Simulation summary

According to r2SCAN, Ca2IrZn6 [P-3m1] has a field gradient Vzz (Ca) of 1.40 ×10²¹ V/m², a field gradient's asymmetry (Ca) of 0.00, a quadrupole coupling size (Ca) of 1.38 MHz, a highest NQR line (Ca) of 0.296 MHz, a field gradient Vzz (Zn) of -5.16 ×10²¹ V/m² and a field gradient's asymmetry (Zn) of 0.20.
At the r2SCAN level, trigonal scandium zirconium sulfide (Sc4Zr2S9) [P-3c1] shows a field gradient Vzz (Zr) of -8.40 ×10²¹ V/m², a field gradient's asymmetry (Zr) of 0.00, a quadrupole coupling size (Zr) of 35.7 MHz and a highest NQR line (Zr) of 10.7 MHz.